crystal & space group & system & method & result & observed \\
\hline
L21 Pd2HfGa & - & - & HSE & average volume per atom 16.2 Å^3/atom & - \\
MoCoNi & P3m1 & - & TM & net magnetic moment μ 0.39 μB per atom & - \\
RbTi2Br9 & P2/c, no. 13 & O_Br center, crystallographic site 2f, (x, y, z) = (0.5, 0.46, 0.25) & r2SCAN+rVV10 with HSE06 band edges & (0/-1) thermodynamic transition level above the valence band edge 1.16 eV; (0/-1) thermodynamic transition level below the conduction band edge 1.53 eV & - \\
GeO2 & I41/amd, no. 141 & - & r²SCAN & cell length a 3.709 angstrom; unit-cell parameter c 9.062 angstrom; density ρ 5.575 g/cm3; avg. NN distance rNN 1.876 angstrom & GeO2 (rutile, P42/mnm): density 6.2777 g/cm³ (298 K, X-ray density) \\
Ca2CrNbO6 & P21/c & - & r2SCAN+U & asymptotic Curie temperature -78 K & - \\
Ti3Ni4Sb4 & I-42m & - & r2SCAN shifted to the HSE06 gap & calculated onset energy in excess of the band gap Eg 0.49 eV; E_onset (direct absorption, α = 10/μm) 1.63 eV; direct-transition absorption coefficient α(589 nm) 65 per μm; limiting efficiency of a 0.5-micrometre-thick solar cell based on the direct absorption spectrum 17.7 % & - \\
RhSbS & P213, no. 198 & - & r²SCAN & electronic part of the relative permittivity (εel) 17.6; ionic dielectric constant 4.97; index of refraction 4.20; double refraction 0.000; electronic zero-frequency reflectivity R(0) 0.379; electronic part of the polarisability (αel) 11.3 Å³ per formula unit & - \\
BaMgMnF7 & P21/c, no. 14 & - & r2SCAN+U & μ_Mn 3.24 μB & - \\